Calculated properties

SiNF (Pmn21) was studied in r²SCAN+rVV10, where its heat capacity at 50 K and constant volume equals 5.1 J/(mol K), its heat capacity at 100 K and constant volume equals 16.2 J/(mol K), its heat capacity at 200 K and constant volume equals 33.3 J/(mol K), its heat capacity at 298 K and constant volume equals 45.0 J/(mol K), its heat capacity at 600 K and constant volume equals 63.3 J/(mol K) and its heat capacity at 1000 K and constant volume equals 70.2 J/(mol K).
Within r2SCAN meta-GGA, La2AgZn2 (C2/m) is found to have an energy above the convex hull of 25 meV per atom, a cohesive energy of 3.06 eV atom⁻¹, a DOS(EF) of 0.68 per eV per atom, a bare linear specific-heat coefficient γb of 8.05 mJ/(mol K²) and a density of 6.88 g/cc.
Within PBEsol+DMFT, SrRuO3 (I4/mcm) (+2% uniaxial strain along [001], other dimensions held) is found to have an electronic specific heat coefficient Cel/T of 39.880 mJ/(mol K²). Experiment gives unstrained SrRuO3 (Pnma) a Sommerfeld coefficient of 33 mJ/(mol K²).
Within PBEsol+DMFT, Ti4ZrN4 (I4/m) is found to have an electronic specific heat coefficient Cel/T of 11.142 mJ/(mol K²).
MgCu5Zn2 (P4/mmm) was studied in r2SCAN meta-GGA, where its energy above the convex hull equals 55 meV per atom, its cohesive energy equals 3.08 eV atom⁻¹, its DOS(EF) equals 0.27 per eV per atom, its bare linear specific-heat coefficient γb equals 5.20 mJ/(mol K²) and its density equals 7.71 g/cc.
Within PET-MAD, harmonic, at constant volume, on a structure that the potential relaxed and DFT didn't, Ca₂O₅Pd₂ (Pm, no. 6) is found to have a lattice specific heat Cv at 298 K (harmonic phonons, ML potential) of 175.5 J/(mol K).
spinel Ni₃O₄ was studied in r²SCAN+U, where its energy above the convex hull equals 51 meV per atom, its DOS(EF) equals 0.39 per eV per atom, its bare linear specific-heat coefficient γb equals 6.44 mJ/(mol K²) and its density equals 5.84 g/cc.
Within GGA-PBEsol, Be₂MgP₂ (P3̄m1, no. 164) is found to have a standard entropy at 298.15 K of 92.75 J/(mol K).
RhSiV₆ (Pm3̄, no. 200) was studied in r2SCAN meta-GGA, where its frequency of the lowest Γ-point optical mode (negative values denote imaginary frequencies) equals 167.3 1/cm, its direction-averaged CLTE at room temperature equals 7.087 ppm/°C, its thermodynamic Grüneisen parameter γth at room temperature equals 1.591, its Cp at room temperature equals 187.52 J/(mol K) and its standard entropy at 298.15 K equals 205.44 J/(mol K).
rock-salt manganese(II) telluride (MnTe) (Fm3̄m, no. 225) was studied in r²SCAN+rVV10, where its heat capacity at 50 K and constant volume equals 25.4 J/(mol K), its heat capacity at 100 K and constant volume equals 40.8 J/(mol K), its heat capacity at 200 K and constant volume equals 47.4 J/(mol K), its heat capacity at 298 K and constant volume equals 48.8 J/(mol K), its heat capacity at 600 K and constant volume equals 49.6 J/(mol K) and its heat capacity at 1000 K and constant volume equals 49.8 J/(mol K). In experiments on MnTe (P63/mmc), the heat capacity is 72.3 J/(mol K) (298.1 K, 99.57% pure, just below 307 K transition).
Within r2SCAN meta-GGA, AuPd₇Te₂ (I4/mmm, no. 139) is found to have an energy above the convex hull of 44 meV per atom, a cohesive energy of 3.87 eV atom⁻¹, a DOS(EF) of 0.62 per eV per atom, a bare linear specific-heat coefficient γb of 14.6 mJ/(mol K²), a density of 11.02 g/cc and a formation energy with SOC of -0.191 eV atom⁻¹.
Within r²SCAN+U, CrF₆V (R3̄, no. 148) is found to have a S_vib at 50 K of 7.2 J/(mol K), a S_vib at 100 K of 35.2 J/(mol K), a S_vib at 200 K of 102.4 J/(mol K), a S_vib at 298 K of 160.8 J/(mol K), a S_vib at 600 K of 284.0 J/(mol K) and a S_vib at 1000 K of 382.4 J/(mol K).
non-crystalline aluminum silicon oxynitride (Al₀.₅₆Si₀.₄₄O₁.₀₆₇N₀.₄₃₆) was studied in r²SCAN+rVV10 (remark: a learned potential made the glass), where its phonon entropy Sph (T = 300 K) equals 1.49 k_B per atom and its E_ZPE equals 99.3 meV per atom.
Within r2SCAN meta-GGA, In₈La₂Pd (P4/mmm, no. 123) is found to have an energy above the convex hull of 0.0 meV per atom, a cohesive energy of 3.41 eV atom⁻¹, a DOS(EF) of 0.43 per eV per atom, a bare linear specific-heat coefficient γb of 11.2 mJ/(mol K²) and a density of 7.70 g/cc.
PdSn₈Y₄ (Pmm2, no. 25) was studied in r2SCAN meta-GGA, where its energy above the convex hull equals 26 meV per atom, its cohesive energy equals 4.24 eV atom⁻¹, its DOS(EF) equals 0.33 per eV per atom, its bare linear specific-heat coefficient γb equals 10.1 mJ/(mol K²), its density equals 7.04 g/cc and its formation energy with SOC equals -0.648 eV atom⁻¹.
Li13In3 (Fd-3m) was studied in r2SCAN meta-GGA, where its energy above the convex hull equals 0.0 meV per atom, its cohesive energy equals 1.98 eV atom⁻¹, its DOS(EF) equals 0.15 per eV per atom, its bare linear specific-heat coefficient γb equals 5.6 mJ/(mol K²) and its density equals 2.46 g/cc.
Within r2SCAN meta-GGA, Ca₂GaZn₂ (Immm, no. 71) is found to have an energy above the convex hull of 24 meV per atom, a cohesive energy of 2.37 eV atom⁻¹, a DOS(EF) of 0.38 per eV per atom, a bare linear specific-heat coefficient γb of 4.50 mJ/(mol K²) and a density of 4.19 g/cc.
Within r2SCAN meta-GGA, AuRhS₂ (R3̄m, no. 166) is found to have a heat capacity at 50 K and constant volume of 24.8 J/(mol K), a heat capacity at 100 K and constant volume of 46.4 J/(mol K), a heat capacity at 200 K and constant volume of 75.6 J/(mol K), a heat capacity at 298 K and constant volume of 87.2 J/(mol K), a heat capacity at 600 K and constant volume of 96.4 J/(mol K) and a heat capacity at 1000 K and constant volume of 98.4 J/(mol K).
NbW₃ (Pm3̄n, no. 223) was studied in PBEsol+DMFT, where its electronic specific heat coefficient Cel/T equals 7.804 mJ/(mol K²).
low quartz (silicon dioxide) (SiO2) (under an applied pressure of 1.5 GPa) was studied in GGA-PBEsol, where its frequency of the lowest Γ-point optical mode (negative values denote imaginary frequencies) equals 129.3 1/cm, its direction-averaged CLTE at room temperature equals 9.961 ppm/°C, its in-plane (⊥ c) coefficient of linear thermal expansion at room temperature equals 11.45 ppm/°C, its linear thermal expansion coefficient parallel to the c axis at room temperature equals 6.979 ppm/°C, its thermodynamic Grüneisen parameter γth at room temperature equals 0.582 and its Cp at room temperature equals 45.09 J/(mol K). In experiments on SiO2 (alpha, P3121) at ambient pressure, the heat capacity is 44.43 J/(mol K) (298 K). In experiments on SiO2 (quartz, P3121) at ambient pressure, the linear thermal expansion coefficient is 14 10⁻⁶/K (293 to 473 K) and the Grüneisen parameter is 0.667. In experiments on SiO2 (α-quartz, P3121) at ambient pressure, the linear thermal expansion coefficient is 13.7 10⁻⁶/K (single crystal, in the basal plane, 283 K) and the linear thermal expansion coefficient is 7.97 10⁻⁶/K (single crystal, along c).
Within PBEsol+DMFT, a (100)-oriented Co₂Pt surface (Pnma, no. 62) (5.1 Å thin film) is found to have an electronic specific heat coefficient Cel/T of 107.04 mJ/(mol K²).
Sr2CuFeO3S (P4/nmm) was studied in r2SCAN meta-GGA, where its heat capacity at 50 K and constant volume equals 41.6 J/(mol K), its heat capacity at 100 K and constant volume equals 96.8 J/(mol K), its heat capacity at 200 K and constant volume equals 151.2 J/(mol K), its heat capacity at 298 K and constant volume equals 173.6 J/(mol K), its heat capacity at 600 K and constant volume equals 192.0 J/(mol K) and its heat capacity at 1000 K and constant volume equals 196.8 J/(mol K).
ScRe2O6 (P21/c) was studied in r2SCAN meta-GGA, where its energy above the convex hull equals 4 meV per atom, its cohesive energy equals 6.30 eV atom⁻¹, its DOS(EF) equals 0.33 per eV per atom, its bare linear specific-heat coefficient γb equals 7.02 mJ/(mol K²), its density equals 8.51 g/cc and its formation energy with SOC equals -2.271 eV atom⁻¹.
Within r2SCAN meta-GGA, Ir₂Mg₂Zn (Immm, no. 71) is found to have an energy above the convex hull of 75 meV per atom, a cohesive energy of 4.14 eV atom⁻¹, a DOS(EF) of 0.45 per eV per atom, a bare linear specific-heat coefficient γb of 5.25 mJ/(mol K²), a density of 9.80 g/cc and a formation energy with SOC of -0.315 eV atom⁻¹.
Within r2SCAN meta-GGA, Ba₃N₆NpTh₂ (C2/m, no. 12) is found to have an energy above the convex hull of 26 meV per atom, a cohesive energy of 5.60 eV atom⁻¹, a DOS(EF) of 0.23 per eV per atom, a bare linear specific-heat coefficient γb of 6.6 mJ/(mol K²), a density of 8.73 g/cc and a formation energy with SOC of -1.360 eV atom⁻¹.
GeTaTe₆ (C2/m, no. 12) was studied in r²SCAN+rVV10, where its energy above the convex hull equals 16 meV per atom, its cohesive energy equals 3.62 eV atom⁻¹, its DOS(EF) equals 0.41 per eV per atom, its bare linear specific-heat coefficient γb equals 7.84 mJ/(mol K²), its density equals 7.24 g/cc and its formation energy with SOC equals -0.181 eV atom⁻¹.
Within r²SCAN, harmonic, Al₂O₅Si (Imm2, no. 44) is found to have a ratio of the frequencies just above and just below the lowest phonon gap in r2SCAN (1 for a gapless spectrum) of 1.02, a r2SCAN zero-point vibrational energy of 98.1 meV per atom and an entropy of lattice vibrations at 298 K at the r2SCAN level of 95.2 J/(mol K). As measured, Al2O5Si (kyanite, P-1) has a standard entropy of 82.3 J/(mol K) (298 K, adiabatic calorimetry).
LuRh₄Yb (F4̄3m, no. 216) was studied in r2SCAN meta-GGA, where its energy above the convex hull equals 2 meV per atom, its cohesive energy equals 5.40 eV atom⁻¹, its DOS(EF) equals 1.40 per eV per atom, its bare linear specific-heat coefficient γb equals 19.86 mJ/(mol K²), its density equals 12.27 g/cc and its formation energy with SOC equals -0.732 eV atom⁻¹.
GaMgN (P4/nmm, no. 129) was studied in r2SCAN meta-GGA, where its S_vib at 50 K equals 4.5 J/(mol K), its S_vib at 100 K equals 16.8 J/(mol K), its S_vib at 200 K equals 43.8 J/(mol K), its S_vib at 298 K equals 66.3 J/(mol K), its S_vib at 600 K equals 112.8 J/(mol K) and its S_vib at 1000 K equals 149.7 J/(mol K).
Within PET-OMAD-S (machine-learned potential), monoclinic gallia (Ga2O3) is found to have a frequency of the lowest Γ-point optical mode (negative values denote imaginary frequencies) of 104.1 1/cm, a direction-averaged CLTE at room temperature of 5.904 ppm/°C, a thermodynamic Grüneisen parameter γth at room temperature of 0.989, a Cp at room temperature of 94.00 J/(mol K) and a standard entropy at 298.15 K of 91.00 J/(mol K). Experiment gives it a linear thermal expansion coefficient of 7 10⁻⁶/K, a heat capacity of 91.84 J/(mol K) (298 K) and a standard entropy of 20.23 cal/(mol K) (298 K).
Within r2SCAN meta-GGA, P₅Sc (P2₁/m, no. 11) is found to have a heat capacity at 50 K and constant volume of 17.4 J/(mol K), a heat capacity at 100 K and constant volume of 56.4 J/(mol K), a heat capacity at 200 K and constant volume of 105.0 J/(mol K), a heat capacity at 298 K and constant volume of 125.4 J/(mol K), a heat capacity at 600 K and constant volume of 142.8 J/(mol K) and a heat capacity at 1000 K and constant volume of 147.0 J/(mol K).
Cd₂F₈NaSr (Pmmm, no. 47) was studied in r2SCAN meta-GGA, where its energy above the convex hull equals 60 meV per atom, its cohesive energy equals 3.75 eV atom⁻¹, its DOS(EF) equals 0.58 per eV per atom, its bare linear specific-heat coefficient γb equals 16.4 mJ/(mol K²) and its density equals 4.91 g/cc.